First-principles data

PET-MAD-S 1.6 (machine-learned potential) run on InGaB2N4 (Amm2) finished: lowest zone-centre optic mode frequency (negative when imaginary) = 115.0 1/cm
PBEsol run on HfMo3N4 (C2/m), -1% uniaxial strain along [001] finished: DOS within ~0.2 eV of EF = 0.367 states/eV per atom, total energy per atom referenced to zero strain = 1.436 meV per atom, applied uniaxial stress (σ > 0 for tension) = -4.246 GPa